Simulation summary

According to r2SCAN+rVV10 with HSE06 band edges, a Ba antisite on the Th site in BaThBr$_{6}$ [Pmma] (remark: further charges may be stable) has a full width at half maximum of the emission band at room temperature for electron capture at charge -1 of 0.52 eV.

According to r2SCAN with HSE06 band edges, a H interstitial defect in Na$_{3}$SbO$_{3}$ [I$\bar{4}$3m] has a free-to-bound emission linewidth at room temperature (hole capture in charge state 0) of 0.68 eV.

According to r2SCAN with HSE06 band edges, a Si atom occupying a P lattice site in anti-bixbyite Mg$_{3}$P$_{2}$ (site 8a at 0 0 0) has a full width at half maximum of the emission band at room temperature for electron capture at charge 0 of 0.35 eV.

According to r2SCAN with HSE06 band edges, a Ni atom occupying a Cu lattice site in AgCu$_{2}$PSe$_{4}$ [I$\bar{4}$2m] has a full width at half maximum of the emission band at room temperature for electron capture at charge +1 of 0.20 eV.